{"formula": "monoclinic Cu2GaAlTe2Se2", "sg": "C2", "xc": "MN12-SX", "computed bandgap energy [eV]": 1.55}